Simulation summary

B3LYP run on cubic TiPbO₃ (Pm3̄m) finished: volume of the conventional unit cell = 62.15 Å³, number of formula units Z = 1
r2SCAN run on delafossite GaCuO₂ (R3̄m) finished: volume of the unit cell (hexagonal axes) = 130.7 Å³, number of formula units Z = 3
HSE06+D3 run on YbOCl (R3̄m) finished: conventional cell volume (hexagonal axes) = 328.0 Å³, number of formula units Z = 6
r2SCAN run on InPb₂TlF₈ (P2/m) finished: unit cell volume = 201.1 Å³, number of formula units Z = 1
PBE run on Cu₂CsF₆ (I4₁/amd) finished: volume of the unit cell (36 atoms) = 562.3 Å³
r2SCAN run on AlGa₆AsSb₆ (R3m) finished: volume of the unit cell (hexagonal axes, 42 atoms) = 1180 Å³
PBEsol run on ScTe (Fm3̄m) finished: unit cell volume (8 atoms) = 196.0 Å³
rev-vdW-DF2 run on orpiment (As₂S₃) (P2₁/c) finished: conventional cell volume (20 atoms) = 453.4 Å³, volume per atom = 22.67 Å³
PBEsol run on GaAl6As5P2 (R3m) finished: volume of the unit cell (hexagonal axes, Z = 3) = 928.3 Å³, volume per atom = 22.10 Å³
vdW-DF3-opt2 run on CaIrO3 (Cmcm) finished: unit cell volume = 225.6 Å³, number of formula units Z = 4, volume per atom = 11.28 Å³
r2SCAN run on Sr3As2 (R-3c) finished: unit cell volume (hexagonal axes, 30 atoms) = 1120 Å³
r2SCAN run on InMnHf₂ (P4/mmm) finished: volume of the conventional unit cell = 73.77 Å³, number of formula units Z = 1